DFT results

Si7As40Te20.7Se32.3 glass (at.%) / a learned potential / ρ 4.429 g/cm³ / atomic number density 31.810 atoms/nm³ / average coordination number 2.560
Pd3ZrMg2 [#123] / DFT-r2SCAN / mass density 7.67 g/cm³
Mo6IrSi [Pm-3] / DFT-PBEsol / mass density 11.20 g/cm³ / formation energy with respect to competing phases 26 meV/atom / density of states at the Fermi level 0.45 per eV per atom
pyrite-type tin dioxide [#205] / DFT-r2SCAN / mass density 7.506 g/cm³ / average distance from each atom to its closest neighbor 2.087 Å / lattice parameter a 5.109 Å / average of the 6 shortest interatomic distances from the Sn site 2.087 Å; vs lab value: SnO2 (cassiterite, P42/mnm): density = 7.02 g/cm³ (mean value for mineral)
amorphous Ge21As9Te47.6Se22.4 / a learned potential / ρ 4.923 g/cm³ / atomic number density 29.519 atoms/nm³ / average coordination number 2.581
Y2MnBBi [#123] / r2SCAN+rVV10 / mass density 6.72 g/cm³ / formation energy with respect to competing phases 110 meV/atom / atomisation energy per atom 4.78 eV atom⁻¹ / density of states at the Fermi level 0.54 per eV per atom
Bi4CaSr3Fr4 [#129] / r2SCAN+rVV10 / mass density 5.76 g/cm³ / formation energy with respect to competing phases 3 meV/atom
potassium tungstate [#12] / DFT-r2SCAN / mass density 4.23 g/cm³ / formation energy with respect to competing phases -105 meV/atom / atomisation energy per atom 5.38 eV atom⁻¹; vs lab value: density = 4.208 g/cm³ (monoclinic)